{"compound": "Hf2SeBr5", "space_group": "Cm", "method": "rev-vdW-DF2", "density [g/cm³]": 5.87, "energy above competing phases [meV/atom]": 77, "states at Fermi level [per eV per atom]": 0.17}
{"compound": "K4OBr2", "space_group": "I4/mmm", "method": "optB86b-vdW", "density [g/cm³]": 2.58, "energy above competing phases [meV/atom]": 1}
{"compound": "TiP2S6", "space_group": "Fdd2", "method": "r²SCAN", "calculated band gap [eV]": 1.64}
{"compound": "NiF4", "space_group": "Cmce", "system": "no spin", "method": "r²SCAN+U", "calculated band gap [eV]": 0.00}